| Formula | Space group | Functional | Remark | Result |
|---|---|---|---|---|
| CuP₂ | No. 14 | PET-MAD-S 1.6 (machine-learned potential) | - | conventional cell volume 191.6 Å³; number of atoms in the cell 12 |
| 3R-NbS₂ | - | GFN1-xTB (tight binding) | doubtful: it relaxed to a cell whose proportions differ from the given one's by over 8% | conventional cell volume (hexagonal axes) 143.4 Å³; number of formula units Z 3 |
| Ta₂C | No. 140 | HSE06 | - | conventional cell volume (12 atoms) 154.3 Å³; volume per atom 12.86 Å³ |
| NbMo₄Pt₂Rh | No. 115 | HISS | - | conventional cell volume 123.3 Å³; number of atoms in the cell 8 |
| ZrGeO₄ | No. 166 | LDA | - | conventional cell volume (hexagonal axes) 914.3 Å³; number of atoms in the cell 36; volume per atom 25.40 Å³ |
| ZrNb₂Ni₂B₄ | No. 71 | r2SCAN | - | conventional cell volume 195.1 Å³; number of atoms in the cell 18 |
| Ga₃AlPSb₃ | No. 160 | PBEsol | - | conventional cell volume (hexagonal axes, 24 atoms) 637.6 Å³ |
| Ge₅Sn | No. 119 | GFN1-xTB (tight binding) | - | conventional cell volume (12 atoms) 306.1 Å³ |
| delafossite AgLuO₂ | - | PBE | - | conventional cell volume (hexagonal axes) 192.7 Å³; number of formula units Z 3 |
| Ba2N | R-3m | PET-OMat-S (machine-learned potential) | - | conventional cell volume (hexagonal axes, Z = 3) 322.3 Å³ |
| Ni3RhPt2 | C2/m | r2SCAN | - | conventional cell volume (Z = 2) 157.1 Å³ |
| Sr₂TeO | No. 123 | PBE | - | conventional cell volume 119.4 Å³; number of atoms in the cell 4 |
| Sr2TiBiO6 | Fm-3m | PBEsol | - | conventional cell volume 554.2 Å³; number of formula units Z 4 |
| VFe₅Si₂ | No. 123 | r2SCAN | - | conventional cell volume (8 atoms) 88.72 Å³; volume per atom 11.09 Å³ |
| AgCo3Al4 | P4/mmm | MS-B86bl | - | conventional cell volume (8 atoms) 100.7 Å³; volume per atom 12.58 Å³ |
| WMoCr2C4 | R-3m | r2SCAN | - | conventional cell volume (hexagonal axes) 226.6 Å³; number of atoms in the cell 24 |
| BaSr4O5 | R-3m | r²SCAN+U | - | conventional cell volume (hexagonal axes) 538.5 Å³; number of formula units Z 3; volume per atom 17.95 Å³ |
| TiSn₂HfO₈ | No. 2 | LDA+U | - | conventional cell volume 140.3 Å³; number of formula units Z 1 |
| BaLaCuS₃ | No. 63 | r²SCAN+rVV10 | - | conventional cell volume 595.0 Å³; number of formula units Z 4 |
| MoAs₂ | No. 12 | r2SCAN | - | conventional cell volume (12 atoms) 203.5 Å³ |
| WFeRu₆ | No. 123 | PET-OMat-S (machine-learned potential) | not the ground state | conventional cell volume (8 atoms) 110.2 Å³ |
| RaSr2S3 | P-3m1 | PBEsol | - | conventional cell volume (Z = 1) 174.9 Å³; volume per atom 29.14 Å³ |
| HfZr₂Rh₂NiAl₃ | No. 38 | r2SCAN | - | conventional cell volume (18 atoms) 298.8 Å³ |
| InGaSSe | No. 164 | PET-MAD-S 1.6+D3(BJ) (machine-learned potential) | - | conventional cell volume (8 atoms) 201.9 Å³ |